Simulation summary

Formula, Space group, Theory, Result
CuSbF₅, C2/c, r2SCAN+U+rVV10, formation energy -2.2 eV per atom
ScPt₂Au, I-4m2, r²SCAN, plasma frequency 3.95 eV; rms Fermi velocity 6.18 ×10⁵ m/s; resistivity times mean free path 21.1 ×10⁻¹⁶ Ω m²; lowest plasma frequency 3.18 eV; highest plasma frequency 5.17 eV; resistivity times mean free path along best axis 13.3 ×10⁻¹⁶ Ω m²